Simulation summary

Task: estimate the r2SCAN+U and HSE06 result for ZnNi2WO6 in R3.
Answer: strongest infrared line 668 cm-1, strongest infrared line's intensity 1925 km/mol, total infrared intensity 8301 km/mol and highest polar longitudinal frequency 831 cm-1

Task: estimate the DFT-r2SCAN result for Ba3PtAl10O20 in C2/m.
Answer: strongest infrared line 642 cm-1, strongest infrared line's intensity 1803 km/mol, total infrared intensity 22615 km/mol and highest polar longitudinal frequency 986 cm-1

Q: What does DFT-r2SCAN give for LaZn2PN4 in I-42m?
A: The strongest infrared line is 860 cm-1, the strongest infrared line's intensity is 3166 km/mol, the total infrared intensity is 9736 km/mol and the highest polar longitudinal frequency is 954 cm-1.

Q: What does DFT-r2SCAN give for CaGeO3 (calcium metagermanate) in I41/a?
A: The strongest infrared line is 647 cm-1, the strongest infrared line's intensity is 477 km/mol, the total infrared intensity is 3279 km/mol and the highest polar longitudinal frequency is 819 cm-1.

Task: estimate the r2SCAN and HSE06 result for Ba2CuIrO6 in I4/m.
Answer: strongest infrared line 568 cm-1, strongest infrared line's intensity 4368 km/mol, total infrared intensity 11107 km/mol and highest polar longitudinal frequency 709 cm-1

Q: What does DFT-r2SCAN give for TaCoGe in F-43m?
A: The strongest infrared line is 284 cm-1, the strongest infrared line's intensity is 1894 km/mol, the total infrared intensity is 1960 km/mol and the highest polar longitudinal frequency is 346 cm-1.

Q: What does r2SCAN+rVV10 and r2SCAN give for RbCaAs in P4/nmm?
A: The strongest infrared line is 194 cm-1, the strongest infrared line's intensity is 358 km/mol, the total infrared intensity is 504 km/mol and the highest polar longitudinal frequency is 234 cm-1.

Task: estimate the r2SCAN+U+rVV10 and HSE06 result for Cs4FeO3 in P-1.
Answer: strongest infrared line 519 cm-1, strongest infrared line's intensity 617 km/mol, total infrared intensity 2957 km/mol and highest polar longitudinal frequency 596 cm-1

Task: estimate the DFT-r2SCAN result for Sn(SeO3)2 (tin(IV) selenite) in Pa-3.
Answer: strongest infrared line 726 cm-1, strongest infrared line's intensity 3562 km/mol, total infrared intensity 5848 km/mol and highest polar longitudinal frequency 867 cm-1

Q: What does r2SCAN+U and HSE06 give for MgV(CO3)2 in R-3?
A: The strongest infrared line is 1427 cm-1, the strongest infrared line's intensity is 5664 km/mol, the total infrared intensity is 7481 km/mol and the highest polar longitudinal frequency is 1590 cm-1.

Q: What does DFT-r2SCAN give for ZrTiO4 in P21212?
A: The strongest infrared line is 133 cm-1, the strongest infrared line's intensity is 1750 km/mol, the total infrared intensity is 11155 km/mol and the highest polar longitudinal frequency is 806 cm-1.

Q: What does r2SCAN+rVV10 and r2SCAN give for Cs2CeCl6 (cesium hexachlorocerate(IV)) in P-3m1?
A: The strongest infrared line is 269 cm-1, the strongest infrared line's intensity is 677 km/mol, the total infrared intensity is 1212 km/mol and the highest polar longitudinal frequency is 304 cm-1.

Q: What does r2SCAN+U and HSE06 give for Cu2Mn(AsO4)2 in P-1?
A: The strongest infrared line is 771 cm-1, the strongest infrared line's intensity is 1536 km/mol, the total infrared intensity is 7549 km/mol and the highest polar longitudinal frequency is 912 cm-1.

Q: What does DFT-r2SCAN give for Ca2InGaS5 in Cmc21?
A: The strongest infrared line is 210 cm-1, the strongest infrared line's intensity is 731 km/mol, the total infrared intensity is 3947 km/mol and the highest polar longitudinal frequency is 415 cm-1.

Q: What does r2SCAN+rVV10 and r2SCAN give for Cd4BeTe5 in I-4?
A: The strongest infrared line is 414 cm-1, the strongest infrared line's intensity is 668 km/mol, the total infrared intensity is 1860 km/mol and the highest polar longitudinal frequency is 423 cm-1.

Q: What does r2SCAN and HSE06 give for AgCrHfS4 in Imma?
A: The strongest infrared line is 155 cm-1, the strongest infrared line's intensity is 472 km/mol, the total infrared intensity is 2877 km/mol and the highest polar longitudinal frequency is 368 cm-1.

Q: What does DFT-r2SCAN give for α-lead orthovanadate in C2?
A: The strongest infrared line is 783 cm-1, the strongest infrared line's intensity is 2485 km/mol, the total infrared intensity is 12499 km/mol and the highest polar longitudinal frequency is 901 cm-1.

Q: What does DFT-r2SCAN give for Cu2CdSiSe2S2 in Fmm2?
A: The strongest infrared line is 462 cm-1, the strongest infrared line's intensity is 580 km/mol, the total infrared intensity is 1978 km/mol and the highest polar longitudinal frequency is 489 cm-1.

Q: What does r2SCAN+rVV10 and r2SCAN give for BaLaCuSe3 in Pnma?
A: The strongest infrared line is 143 cm-1, the strongest infrared line's intensity is 286 km/mol, the total infrared intensity is 1208 km/mol and the highest polar longitudinal frequency is 216 cm-1.

Task: estimate the r2SCAN+rVV10 and r2SCAN result for Ba3Sn2P4 in P21/c.
Answer: strongest infrared line 167 cm-1, strongest infrared line's intensity 634 km/mol, total infrared intensity 4645 km/mol and highest polar longitudinal frequency 336 cm-1

Task: estimate the r2SCAN+U and HSE06 result for CsMnF4·2H2O in C2/c.
Answer: strongest infrared line 3449 cm-1, strongest infrared line's intensity 2838 km/mol, total infrared intensity 8285 km/mol and highest polar longitudinal frequency 3512 cm-1

Task: estimate the r2SCAN+rVV10 and r2SCAN result for Zn2P2Se6 (zinc phosphorus triselenide) in R-3.
Answer: strongest infrared line 433 cm-1, strongest infrared line's intensity 1130 km/mol, total infrared intensity 2176 km/mol and highest polar longitudinal frequency 450 cm-1

Task: estimate the r2SCAN and HSE06 result for Ag2Cr2GeS6 in C2/m.
Answer: strongest infrared line 305 cm-1, strongest infrared line's intensity 651 km/mol, total infrared intensity 2527 km/mol and highest polar longitudinal frequency 413 cm-1

Task: estimate the DFT-r2SCAN result for MgGe(PO4)2 in C2/m.
Answer: strongest infrared line 903 cm-1, strongest infrared line's intensity 2219 km/mol, total infrared intensity 9111 km/mol and highest polar longitudinal frequency 1286 cm-1